Simulation summary

With HSE06 hybrid DFT, we obtain for trigonal Pb5ZnSe5Te in P3, trigonal a calculated Eg^dir of 1.580 eV.
Calculations on hexagonal Cu2AsTe in P-6m2, hexagonal with MACE-MPA-0 (machine-learned potential) yield a lowest Γ-point phonon frequency excluding acoustic modes (imaginary reported as negative) of 72.30 cm⁻¹.